Computed values

- CaPd3O4 [Cmmm]: r²SCANh total magnetic moment 0.00 μB/formula unit
- K2MnHf3S8 [R3m]: r²SCAN+rVV10 total magnetic moment 0.00 μB/formula unit
- Sc4ZrN2 [P3m1]: r2SCAN (remark: the magnetic order is undecided) total magnetic moment 1.03 μB/formula unit
- chalcopyrite copper indium diselenide [I-42d]: r2SCAN total magnetic moment 0.00 μB/formula unit
- Au2CoSn [Fm-3m]: r2SCAN (remark: another spin order may be lower) total magnetic moment 2.09 μB/formula unit
- Mn3Fe3Sn2 [P4mm]: RPBE (remark: another spin order may be lower) total magnetic moment 13.10 μB/formula unit
- Pb2CoHgO4 [P4/mmm]: HSEsol (remark: another spin order may be lower) total magnetic moment 0.85 μB/formula unit
- vanadium ditelluride [R3m]: r²SCAN+rVV10 (remark: other calculations of this phase find no net moment) total magnetic moment 1.00 μB/formula unit
- Cs11Sb3O13 [Pm]: r2SCAN total magnetic moment 0.00 μB/formula unit
- FePd2Pt [P4/mmm]: r²SCAN+rVV10 total magnetic moment 4.58 μB/formula unit
- PbGeS2 [P21/m]: rev-vdW-DF2 total magnetic moment 0.00 μB/formula unit
- MgMn2HgTe4 [Pm]: HISS (remark: not the ground state) total magnetic moment 10.0 μB/formula unit